Calculated properties

1. Cd$_{2}$Si$_{2}$PSbAs$_{2}$ (space group C2, monoclinic): DFT-LDA unit cell volume 377.9 Å³, number of formula units Z 2, volume per atom 23.62 Å³
2. RuTcI$_{6}$ (space group R3, rhombohedral): r²SCAN+rVV10 unit cell volume (hexagonal axes) 798.7 Å³, number of atoms in the cell 24
3. Ir$_{5}$Sn$_{7}$ (space group I4mm, tetragonal): GGA-PBE unit cell volume 492.2 Å³, number of atoms in the cell 24
4. zinc selenide (ZnSe): PET-OMat-S (machine-learned potential) unit-cell volume 189.1 Å³, number of atoms in the cell 8
5. In3NPAs (space group P3m1): PET-OMat-S (machine-learned potential) cell volume V (Z = 1) 142.6 Å³
6. Sc$_{2}$RuCd (space group Fm$\bar{3}$m, cubic): r²SCAN+rVV10 cell volume (Z = 4) 295.0 Å³
7. dizirconium silicide (Zr$_{2}$Si) (space group I4/mcm, tetragonal): PET-MAD-S 1.6 (machine-learned potential) unit cell volume 235.0 Å³, number of atoms in the cell 12, volume per atom 19.58 Å³
8. SrAg$_{6}$Si$_{2}$ (space group P4/mmm, tetragonal): r²SCAN unit-cell volume (Z = 1) 170.8 Å³
9. PtTe (space group Cmcm): HSE conventional cell volume (8 atoms) 176.7 Å³
10. BiCdSbO$_{6}$ (space group P312, trigonal): HSE unit cell volume 121.3 Å³, number of formula units Z 1, volume per atom 13.48 Å³
11. GdMnTiSn2 (space group I-4m2): MACE-MPA-0 (machine-learned potential) (remark: not the ground state) unit cell volume 221.7 Å³, number of formula units Z 2
12. Ag2AlBS4 (space group I-4): optB88-vdW unit cell volume (16 atoms) 308.7 Å³
13. Ni$_{2}$Mo$_{2}$AgCu$_{3}$ (space group P4mm, tetragonal): SG4 cell volume V (Z = 1) 102.1 Å³, volume per atom 12.76 Å³
14. BaSrNb$_{6}$O$_{12}$ (space group R3m, rhombohedral): GGA-PBEsol unit cell volume (hexagonal axes, 60 atoms) 715.2 Å³
15. BiRuF7 (space group P-1): r²SCAN+rVV10 conventional cell volume (18 atoms) 254.5 Å³
16. RbNaMoO4 (space group P21/m): r²SCAN unit cell volume (Z = 2) 266.0 Å³, volume per atom 19.00 Å³
17. Cs$_{4}$BiNbBr$_{12}$ (space group R$\bar{3}$m, rhombohedral): r²SCAN unit cell volume (hexagonal axes, 54 atoms) 2047 Å³
18. Na$_{4}$Mn$_{5}$O$_{12}$ (space group P$\bar{3}$, trigonal): PBE+U unit cell volume 227.0 Å³, number of formula units Z 1
19. palladium thiophosphate (Pd$_{3}$P$_{2}$S$_{8}$) (space group P$\bar{3}$m1, trigonal): r²SCAN+D3 cell volume V 296.1 Å³, number of formula units Z 1
20. 1T-HfSe2 (space group P-3m1): rev-vdW-DF2 volume of the conventional unit cell (Z = 1) 74.46 Å³
21. LaAcAl$_{2}$O$_{6}$ (space group Fm$\bar{3}$m, cubic): r²SCAN volume of the unit cell 448.0 Å³, number of formula units Z 4, volume per atom 11.20 Å³
22. HfZrH4 (space group Fd-3m): PET-MAD-S 1.6 (machine-learned potential) cell volume V 863.4 Å³, number of formula units Z 16
23. La3Y3Pd8 (space group R3): HSE unit cell volume (hexagonal axes, 42 atoms) 932.9 Å³
24. Ti4RhGa3 (space group P4/mmm): r²SCAN cell volume V (8 atoms) 123.6 Å³, volume per atom 15.45 Å³